We ran r2SCAN+rVV10 on 2H-SiC (No. 186) (-1% biaxial strain in the (10-10) plane) and found that its energy relative to the unstrained cell is 3.993 meV/atom and its mean in-plane stress, positive in tension is -6.054 GPa. We ran DFT (PBE) on Li2S (No. 225) (on the lattice of Li2Se) and found that its calculated band gap is 3.45 eV.